Crystal  Symmetry  System  Theory  Remark  Highest optical phonon frequency at Γ [cm^-1]
triclinic Ca9Hg11O20  #2  -  r²SCAN0  without LO-TO splitting  758
monoclinic CaV(AsO4)2  #12  -  r²SCAN+U  has imaginary modes; without LO-TO splitting  936
rhombohedral Zn2FeAl3O8  #166  -  r²SCAN+U  without LO-TO splitting  745
trigonal Al5InAs6  #162  -2% uniaxial strain along [1-100]  r2SCAN  without LO-TO splitting  351